Simulation summary

## Ba2MgSe2Cl2 (space group I4/mmm)
PET-OMAD-S (machine-learned potential) results
unit-cell volume (Z = 2): 415.8 Å³

## LaGa2Sb (space group P4/mmm)
r2SCAN results
unit-cell volume: 96.83 Å³
number of atoms in the cell: 4

## Ba2GaFeO4F2 (space group I4/mmm)
LDA results
unit-cell volume: 249.5 Å³
number of formula units Z: 2

## MgRh2Bi (space group P4/nmm)
PBEsol results
unit-cell volume: 155.9 Å³
number of formula units Z: 2
volume per atom: 19.49 Å³

## HfZr2NbN4 (space group Pmmm)
SevenNet-0 (machine-learned potential) results
unit-cell volume (8 atoms): 95.17 Å³

## Zn2SiSe4 (space group I-42m)
r2SCAN results
unit-cell volume (14 atoms): 335.9 Å³

## fluorite-type magnesium fluoride
r2SCAN results
unit-cell volume: 117.9 Å³
number of formula units Z: 4

## LiCu2BeAlTe4 (space group Pnma)
r2SCAN results
unit-cell volume (Z = 4): 863.6 Å³